Calculated properties

Within r2SCAN+rVV10, amorphous (SnO2)0.633(In2O3)0.111(SiO2)0.156(ZnO)0.1 (remark: a learned potential made the glass) is found to have a density ρ of 5.94 g/cm^3.